Calculated properties

Ba3Mn4Si16 (barium manganese silicide) [I4/mmm] was studied in DFT-PBE, where its cell volume V (46 atoms) equals 841.3 Å³.
Within r2SCAN+U+rVV10, CaFeLiMgO4 [P21/m] is found to have a cell volume V (16 atoms) of 197.1 Å³ and a volume per atom of 12.32 Å³.
Within DFT-r2SCAN, Mg2Pd3Al intermetallic [Cmmm] is found to have a cell volume V (24 atoms) of 364.6 Å³.
NaFe2OsO6 (sodium iron osmium oxide) [R3] was studied in DFT-r2SCAN, where its cell volume V (hexagonal axes, 30 atoms) equals 318.0 Å³ and its volume per atom equals 10.60 Å³.
Within PET-MAD-S 1.6 (machine-learned potential), MgZn3O4 (magnesium zinc oxide) [P3m1] is found to have a cell volume V of 94.39 Å³, a number of formula units Z of 1 and a volume per atom of 11.80 Å³.
Within AM05, Cd3HgSb4As4 [R3m] is found to have a cell volume V (hexagonal axes) of 885.4 Å³ and a number of formula units Z of 3.
Within DFT-PBEsol, γ-Ti3O5 [C2/c] is found to have a cell volume V (Z = 4) of 334.5 Å³.
Within HISS, Li2AlInSe4 [I-4] is found to have a cell volume V of 390.4 Å³, a number of atoms in the cell of 16 and a volume per atom of 24.40 Å³.
Within optB88-vdW, ZrRh3B (zirconium rhodium boride) [Pm-3m] is found to have a cell volume V of 71.36 Å³ and a number of atoms in the cell of 5.
NaTaN2 (sodium tantalum nitride) [R-3m] was studied in SCAN, where its cell volume V (hexagonal axes, Z = 3) equals 141.9 Å³.
rutile NbO2 [P42/mnm] was studied in DFT (LDA), where its cell volume V equals 68.79 Å³ and its number of formula units Z equals 2.
Within DFT-r2SCAN, double perovskite Ca2CoO6Re is found to have a cell volume V (20 atoms) of 227.8 Å³.
Sn7Si (tin silicide) [Cm] was studied in DFT-PBEsol, where its cell volume V equals 523.7 Å³, its number of formula units Z equals 2 and its volume per atom equals 32.73 Å³.
Within DFT-HSE06, Cu2Ga2S3Te [C2] is found to have a cell volume V of 334.7 Å³, a number of formula units Z of 2 and a volume per atom of 20.92 Å³.
Within DFT-PBEsol, AlAsGaSb [Pmm2] is found to have a cell volume V of 103.3 Å³ and a number of formula units Z of 1.
Within PET-MAD-S 1.6 (machine-learned potential), scheelite-type HfSiO4 [I41/a] is found to have a cell volume V of 232.9 Å³, a number of atoms in the cell of 24 and a volume per atom of 9.702 Å³.
YNbSe4 [P-4m2] was studied in MACE-MPA-0 (machine-learned potential) (remark: doubtful), where its cell volume V equals 144.8 Å³ and its number of formula units Z equals 1.
Within optB88-vdW, NbRh [P4/mmm] is found to have a cell volume V of 31.64 Å³ and a number of formula units Z of 1.
Within DFT-r2SCAN, Ni3S3SeV [R3m] is found to have a cell volume V (hexagonal axes, Z = 3) of 443.0 Å³.
Within DFT-PBEsol, GdMnSi (gadolinium manganese silicide) [P4/nmm] is found to have a cell volume V of 107.6 Å³ and a number of formula units Z of 2.
Within PET-OMat-S (machine-learned potential), La2Co5PtAl4 intermetallic [Cmmm] is found to have a cell volume V (24 atoms) of 385.6 Å³.
GeKSb [P3m1] was studied in DFT-r2SCAN, where its cell volume V equals 95.72 Å³ and its number of formula units Z equals 1.
Ca2Ru7B8 (calcium ruthenium boride) [P42/m] was studied in DFT-r2SCAN, where its cell volume V equals 411.1 Å³ and its number of atoms in the cell equals 34.
Within DFT-r2SCAN, B10N4O9 [P-6] is found to have a cell volume V (69 atoms) of 812.8 Å³.
Within MACE-MPA-0 (machine-learned potential), MgLaPt intermetallic [P4/nmm] is found to have a cell volume V of 141.9 Å³ and a number of formula units Z of 2.
BaMgF2 (barium magnesium fluoride) [R-3m] was studied in DFT-PBEsol, where its cell volume V (hexagonal axes, Z = 3) equals 280.0 Å³.
Within DFT-r2SCAN, Yb2MnFeO6 [P21/c] is found to have a cell volume V of 216.8 Å³ and a number of formula units Z of 2.
Al2AsIn2PSb2 [Pm] was studied in revPBE+D3(BJ), where its cell volume V (8 atoms) equals 221.7 Å³.
Within DFT-r2SCAN, Hf2SiO6 [P-1] is found to have a cell volume V of 214.7 Å³, a number of atoms in the cell of 18 and a volume per atom of 11.93 Å³.
Within r2SCAN+rVV10, RbInI2 [P4/mmm] is found to have a cell volume V of 155.2 Å³, a number of formula units Z of 1 and a volume per atom of 38.79 Å³.
Within r2SCAN+rVV10, C8H24Cl2N2Si4 [P21/c] is found to have a cell volume V (Z = 2) of 857.6 Å³ and a volume per atom of 10.72 Å³.
AuCd2SnBi [P3m1] was studied in DFT-r2SCAN, where its cell volume V (Z = 1) equals 132.7 Å³.